Computed values

FrK2As [Fm-3m] by r2SCAN+rVV10 -> nearest neighbours (Fr–K) 3.59 Å, nearest neighbours (K–As) 3.59 Å
HfPt7 [I4/mmm] by PBEsol (remark: without LO-TO splitting) -> highest zone-center phonon 183 cm⁻¹
YMg2Ti3S8 [R-3m] by r2SCAN -> energy above hull 71 meV/atom, cohesive energy 4.95 eV/atom, density 3.03 g/cm³
Ruddlesden-Popper Sr2TiO4, Ti_Sr by DD-RSH-CAM (remark: further charges may be stable) -> transition level above valence band (+2/+1) 3.97 eV